Sr3In(BO3)3 (R-3) by DFT-r2SCAN → calculated energy band gap 4.5 eV
AgLa4Ni8PdSb6 (I-42m) by DFT-r2SCAN → calculated energy band gap 0.0 eV
Tl2Cu3FeTe4 (C222) by DFT-HSE06 → calculated energy band gap 0.6 eV
RbUTiO5 (C2/c) by DFT-HSE06 → calculated energy band gap 3.8 eV
NaNbS2 (P63/mmc), on the lattice of NaNbSe2 by GLLB-SC → calculated energy band gap 1.0 eV
GeSi (P-6m2) by DFT-PBEsol → calculated energy band gap 0.3 eV; vs expt.: Si0.5Ge0.5 (alloy, amorphous): optical gap = 1.43 eV (film, hydrogenated a-Si,Ge:H, about 50 at.% Ge, magnetron sputtered, Tauc plot)
C18H17N3OS (P-1) by r²SCAN+rVV10 → calculated energy band gap 2.9 eV
Au2Gd4O9 (Pbcn) by DFT-HSE06 → calculated energy band gap 3.8 eV
In2NZr4 (I41/amd) by DFT-PBEsol → calculated energy band gap 0.0 eV
Ba2Br6Sr (P-62m) by AM05 → calculated energy band gap 3.7 eV
Cu2Pd5Te (I4/mmm) by DFT-HSE06 → calculated energy band gap 0.0 eV
AgAuTe2 (C2/m) by HISS (remark: doubtful: it relaxed to a cell whose proportions differ from the given one's by over 8%) → calculated energy band gap 0.0 eV